Simulation summary

According to DFT (PBEsol), Au2I4BrCl (space group Pm) (remark: doubtful) has an effective mass of electrons of 1.65 m_e.
According to r2SCAN+D3(BJ)-ATM, a freestanding sheet of Ca1 Cl1 O1 (space group C2/m, no. 12) (layer number N = 1) (remark: doubtful) has an effective mass of electrons of 0.84 m_e.
According to DFT (r2SCAN), Ca1 F5 Lu1 (space group C2/c, no. 15) has an effective mass of electrons of 0.75 m_e.
According to DFT (r2SCAN), Br4 Cs1 Cu2 Li1 (space group I222, no. 23) has an effective mass of electrons of 0.56 m_e.
At the r2SCAN+rVV10 level, Na1 Pa1 Rb2 S4 (space group P2/m, no. 10) shows an effective mass of electrons of 9.00 m_e.
At the DFT (r2SCAN) level, Sn2Pb3S2Se3 (space group R3m) (remark: doubtful: the gap is so narrow that the bands may be inverted) shows an effective mass of electrons of 0.12 m_e.
At the r2SCAN+rVV10 level, C₆H₅IN₂O₂ (space group P1̄, no. 2) shows an effective mass of electrons of 4.10 m_e.
At the DFT (r2SCAN) level, Gd1 O2 S1 Tb1 (space group P3m1, no. 156) shows an effective mass of electrons of 0.89 m_e.
According to r2SCAN+rVV10, C₁₈H₁₅NO₂ (space group P1̄, no. 2) has an effective mass of electrons of 8.70 m_e.
According to MGGAC, Al4 B1 Ga1 P6 (space group P3m1, no. 156) has an effective mass of electrons of 0.24 m_e.
According to DFT (r2SCAN), O8 Pd1 S2 Sr1 (space group R3̄, no. 148) has an effective mass of electrons of 22.00 m_e.
According to r2SCAN+rVV10, Ac2 Cs1 Li1 S4 (space group Cmcm, no. 63) has an effective mass of electrons of 0.65 m_e.
According to DFT (PBEsol), Mg3Hg2S5 (space group I-4m2) has an effective mass of electrons of 0.18 m_e.
At the r2SCAN+rVV10 level, Ag1 Cl5 Cs1 Sc1 (space group C2/c, no. 15) shows an effective mass of electrons of 1.50 m_e.
At the r2SCAN+U level, Ce1 Fr3 O8 P2 (space group P3̄m1, no. 164) shows an effective mass of electrons of 28.00 m_e.
At the r2SCAN+rVV10 level, K1 P2 Rb1 Yb2 (space group P4mm, no. 99) shows an effective mass of electrons of 0.74 m_e.